DFT results

We ran HSE06 on electrons trapped by the film itself in a-N₀.₅₇₁₄Si₀.₄₂₈₆ (site-averaged) (remark: this method missed its lab check in oxides; a learned potential made the glass) and found that its vertical transition level (-1 → 0) relative to the valence band maximum is 1.39 eV, its E_CBM − ε_vert(-1→0) is 2.82 eV, its vertical transition level (-2 → -1) relative to the valence band maximum is 1.43 eV and its E_CBM − ε_vert(-2→-1) is 2.78 eV.
When a Fe atom occupying a Si site (Fe(Si)) in a-N₁₈.₁₈O₄₅.₄₅Si₃₆.₃₆ (site-averaged) is calculated with HSE06 (remark: this method missed its lab check in oxides; a learned potential made the glass; HSE06 spreads holes too much in silica), the vertical transition level (0 → -1) relative to the valence band maximum is 2.19 eV, the E_CBM − ε_vert(0→-1) is 3.26 eV, the vertical transition level (-2 → -1) relative to the valence band maximum is 3.24 eV and the E_CBM − ε_vert(-2→-1) is 2.21 eV.
When an O interstitial (Oᵢ) in a-O₆₆.₆₇Ti₃₃.₃₃ (site-averaged) is calculated with HSE06 (remark: this method missed its lab check; a learned potential made the glass; only 2 of 6 sites gave a value), the vertical transition level (-2 → -1) relative to the valence band maximum is 0.14 eV and the E_CBM − ε_vert(-2→-1) is 4.13 eV.
When Hf on La's site in amorphous La2O3 (mean over sites) is calculated with HSE06 (remark: this method missed its lab check; a learned potential made the glass; only 2 of 5 sites gave a value), the vertical transition level (0 → +1) relative to the valence band maximum is 2.65 eV and the E_CBM − ε_vert(0→+1) is 2.22 eV.